DFT results

crystal; space group; theory; result
monoclinic NH4BAsO4F; Cc; r2SCAN+rVV10; "energy above hull 20 meV/atom; cohesive energy 4.43 eV/atom; density 2.80 g/cm³"
monoclinic SnTaNbO6; Cm; r2SCAN; "energy above hull 86 meV/atom; cohesive energy 6.43 eV/atom; density 6.06 g/cm³; formation energy with spin-orbit coupling -2.574 eV/atom"